Calculated properties

CaSr₅Zn₄ [P4/mmm, No. 123] was studied in DFT-r2SCAN, where its volume of the unit cell equals 331.0 Å³, its number of formula units Z equals 1 and its volume per atom equals 33.10 Å³.
Within vdW-DF-C09, MnS₃Sn [R3m, No. 160] is found to have a volume of the unit cell (hexagonal axes) of 292.1 Å³ and a number of atoms in the cell of 15.
GaNbO₄ [P2/m, No. 10] was studied in PBE+D3(BJ), where its volume of the unit cell equals 75.02 Å³, its number of atoms in the cell equals 6 and its volume per atom equals 12.50 Å³.
Sn₃Y₅ [P6₃/mcm, No. 193] was studied in DFT-r2SCAN, where its volume of the unit cell equals 458.2 Å³ and its number of atoms in the cell equals 16.
Ga₁₂Zr [Fm3̄m, No. 225] was studied in DFT-HSE06, where its volume of the unit cell (52 atoms) equals 1167 Å³ and its volume per atom equals 22.43 Å³.
ordered Cd₀.₅Zn₀.₅S₀.₇₅Se₀.₂₅ [R3m, No. 160] was studied in DFT (LDA), where its volume of the unit cell (hexagonal axes) equals 530.2 Å³ and its number of atoms in the cell equals 24.
Within r2SCAN+rVV10, Rb3BAs2 [C2/c] is found to have a volume of the unit cell (24 atoms) of 813.1 Å³.
Br₄OW [I4, No. 79] was studied in r2SCAN+rVV10, where its volume of the unit cell equals 313.9 Å³, its number of atoms in the cell equals 12 and its volume per atom equals 26.16 Å³.
MgO₇Si₂Ti [C2, No. 5] was studied in DFT-r2SCAN, where its volume of the unit cell (22 atoms) equals 236.5 Å³.
CoGa₅U [P4/mmm, No. 123] was studied in TM, where its volume of the unit cell (Z = 1) equals 114.7 Å³.
Within DFT-r2SCAN, beta-K2SO4-type Ba₂O₄Si is found to have a volume of the unit cell (28 atoms) of 448.0 Å³ and a volume per atom of 16.00 Å³.
Within PET-OMat-S (machine-learned potential), Cu₃Ga₂Ni₃ [Pmmm, No. 47] is found to have a volume of the unit cell (8 atoms) of 95.11 Å³ and a volume per atom of 11.89 Å³.
Within DFT-r2SCAN, GaGe₅MgMn₆ [Cm, No. 8] is found to have a volume of the unit cell (26 atoms) of 392.3 Å³.
Within PET-MAD-S 1.6 (machine-learned potential), ordered AlAs₀.₇₅Sb₀.₂₅ [Pmm2, No. 25] is found to have a volume of the unit cell (8 atoms) of 195.7 Å³.
Within DFT-PBEsol, CoIrRu₄ [P3m1, No. 156] is found to have a volume of the unit cell (Z = 1) of 78.08 Å³.
Within r2SCAN+rVV10, Al₂MgSe₄ [R3̄m, No. 166] is found to have a volume of the unit cell (hexagonal axes, Z = 3) of 503.2 Å³.
Within PET-MAD-S 1.6 (machine-learned potential), CuIn₃Lu [I4mm, No. 107] is found to have a volume of the unit cell of 220.4 Å³ and a number of atoms in the cell of 10.
Within DFT-HSE06, CoRh₄ [I4/m, No. 87] is found to have a volume of the unit cell of 134.7 Å³, a number of formula units Z of 2 and a volume per atom of 13.47 Å³.
In₂PbZr₅ [I4/mmm, No. 139] was studied in PET-OMat-S (machine-learned potential), where its volume of the unit cell equals 362.2 Å³, its number of formula units Z equals 2 and its volume per atom equals 22.64 Å³.
Within DFT-r2SCAN, Al₄Mo₂Zr [I4/mmm, No. 139] is found to have a volume of the unit cell (Z = 2) of 229.5 Å³ and a volume per atom of 16.39 Å³.
BiF₇Pb₂ [Imm2, No. 44] was studied in DFT-r2SCAN, where its volume of the unit cell (Z = 2) equals 309.6 Å³.
Within WC, GaLiPtTi [P4̄3m, No. 215] is found to have a volume of the unit cell (Z = 4) of 229.6 Å³.
Within DFT-r2SCAN, C₂HfNb [I4₁/amd, No. 141] is found to have a volume of the unit cell of 189.0 Å³, a number of formula units Z of 4 and a volume per atom of 11.81 Å³.
Within SevenNet-l3i5 (machine-learned potential), AuIO₂Sr₂ [R3̄m, No. 166] is found to have a volume of the unit cell (hexagonal axes) of 456.9 Å³ and a number of atoms in the cell of 18.